First-principles data

orthorhombic MnCoP (space group Pnma) / CHGNet 0.3.0 (machine-learned potential) / volume of the unit cell (Z = 4) 134.6 Å³
tetragonal Sc3Ge (space group P4_2/n) / DFT-r2SCAN / volume of the unit cell (Z = 8) 701.4 Å³
orthorhombic BaPdS2 (space group Cmcm) / DFT-HSE06 / volume of the unit cell (Z = 4) 413.6 Å³
tetragonal Ti4CuAg (space group P4/mmm) / MACE-MPA-0 (machine-learned potential) / volume of the unit cell (6 atoms) 97.73 Å³ / volume per atom 16.29 Å³